Computed values

compound & space group & theory & result \\
\hline
Cu8SeS5 & F-43m & r2SCAN & unit cell volume 929.6 Å³; number of atoms in the cell 56 \\
monoclinic KLaAl2As2 & Pm, No. 6 & PBE & unit cell volume (6 atoms) 192.4 Å³ \\
monoclinic Ba2CoP3 & P21/c, No. 14 & PBE & cell volume V (24 atoms) 582.5 Å³ \\
monoclinic VNi2Ga & P21/m, No. 11 & SevenNet-l3i5 (machine-learned potential) & unit cell volume (8 atoms) 97.28 Å³ \\
hexagonal NaCdBi & P63mc, No. 186 & r²SCAN+rVV10 & unit cell volume (Z = 2) 164.9 Å³; volume per atom 27.48 Å³ \\
tetragonal Si3C2Ge & I-4m2, No. 119 & PBEsol & volume of the conventional unit cell (12 atoms) 157.2 Å³ \\
monoclinic AuPS2 & Cm, No. 8 & r²SCAN+D3(BJ) & volume of the conventional unit cell 173.1 Å³; number of atoms in the cell 8 \\
orthorhombic Hf3Pd3Cu2AuIn3 & Imm2, No. 44 & HSE06 & unit cell volume (Z = 2) 419.3 Å³ \\
rhombohedral Na4ZnNp3N8 & R-3m, No. 166 & r2SCAN & volume of the conventional unit cell (hexagonal axes, Z = 3) 661.4 Å³; volume per atom 13.78 Å³ \\
hexagonal Sc6Se5S & P-62m, No. 189 & r2SCAN & unit cell volume 242.4 Å³; number of atoms in the cell 12 \\
trigonal PbZn5Te6 & P3m1, No. 156 & PBEsol & cell volume 363.6 Å³; number of atoms in the cell 12 \\
ErPtGe & Pnma & r2SCAN & unit-cell volume 226.4 Å³; number of atoms in the cell 12; volume per atom 18.87 Å³ \\
hexagonal HfB2 & - & PET-OMAD-S (machine-learned potential) & conventional cell volume (Z = 1) 29.27 Å³; volume per atom 9.757 Å³ \\
TiGeSiO6 & P2 & rigid-ion Morse (force field) & unit cell volume (9 atoms) 149.6 Å³ \\
hexagonal TaP & P-6m2, No. 187 & PET-OMAD-S (machine-learned potential) & unit cell volume 30.90 Å³; number of formula units Z 1 \\
monoclinic Ge29Se27 & Cm, No. 8 & r²SCAN+D4 & conventional cell volume (Z = 2) 3146 Å³; volume per atom 28.09 Å³ \\